{"formula": "β-MoB2", "sg": "R-3m", "case": "(11-20) surface, 4.5 Å film", "xc": "MACE-MPA-0 (machine-learned potential)", "surface energy [J m-2]": 2.9}
{"formula": "NaAcGeS4", "sg": "P21", "xc": "r2SCAN", "ferroelectric double-well depth [meV/atom]": 5.6}
{"formula": "Mo₂NbZr", "sg": "Fm3̄m", "xc": "PBEsol", "bulk modulus B0 [GPa]": 195}
{"formula": "SrIr2Ge2", "sg": "I4/mmm", "xc": "r2SCAN", "volume per atom [Å^3/atom]": 19}
{"formula": "AlCuIr", "sg": "P3m1", "xc": "PBEsol", "ΔHf [eV/atom]": -0.2}
{"formula": "LaP", "sg": "P6₃/mmc", "xc": "PBEsol", "elastic stiffness c33 [GPa]": 156.6, "elastic stiffness c44 [GPa]": 35.67, "Hill-averaged Poisson ratio": 0.282, "longitudinal wave velocity of the polycrystalline aggregate [km s⁻¹]": 4.840, "S-wave velocity of the polycrystalline material [km s⁻¹]": 2.665, "θD^el [K]": 293.1}
{"formula": "CuF₆KMn", "sg": "I4/mmm", "xc": "r²SCAN+U", "ΔHf [eV/atom]": -2.5}
{"formula": "Ba₄Fe₆O₁₃", "sg": "I4̄3m", "xc": "r²SCAN linear response", "magnon bandwidth from linear-response theory [meV]": 177, "linear-response Curie–Weiss temperature ΘCW [K]": -1413, "spin-wave velocity (linear response) [km s⁻¹]": 51.7}
{"formula": "B1 BaSe", "case": "(001) plane strained biaxially by -0.75%", "experiment": "unstrained BaSe (NaCl type, Fm-3m): band gap = 3.42 eV (single crystal, 2 K, indirect, X conduction band to Gamma valence band)", "xc": "GW (G₀W₀@LDA)", "computed VBM–CBM gap [eV]": 2.8}
{"formula": "Al₂As₃Ga₄I₃", "sg": "Cm", "xc": "PBEsol+D3(BJ)", "density of states N(E) averaged over approximately EF ± 0.4 eV [states/eV per atom]": 0.179}
{"formula": "Al₅TaTiV", "sg": "P4/mmm", "xc": "PET-OMAD-S (machine-learned potential)", "Voigt–Reuss–Hill shear modulus [GPa]": 73.80, "VRH Young's modulus [GPa]": 184.1, "elastic stiffness c11 [GPa]": 181.4, "elastic stiffness c12 [GPa]": 112.3, "elastic stiffness c13 [GPa]": 78.22, "elastic stiffness c33 [GPa]": 192.9}
{"formula": "Li3UO4", "sg": "I4/mmm", "xc": "r²SCAN+U", "theoretical density [g/cm3]": 6.41, "energy relative to competing phases [meV/atom]": -37}
{"formula": "Ba in 30 nm of Ga25In11N36", "xc": "VASP (HSE06 on PBE+U geometries)", "energy level above the valence-band maximum (VBM) [eV]": 1.118, "electron capture barrier [eV]": 0.180, "log10(τ_SRH) [s]": -7.81, "log10 of the internal quantum efficiency (IQE) at 10 A/cm² [%]": 0.732}
{"formula": "BaLaAgS3", "sg": "Cmcm", "xc": "r2SCAN", "ΔHf [eV/atom]": -1.9}
{"formula": "cubic K₃Sb", "xc": "PBEsol", "min. optical phonon freq. at Γ (imag. as negative) [cm^-1]": 61.95}
{"formula": "TiBe5", "sg": "P6/mmm", "xc": "anisotropic Eliashberg theory in PBEsol", "Tc obtained by solving the anisotropic Eliashberg equations [K]": 0.2}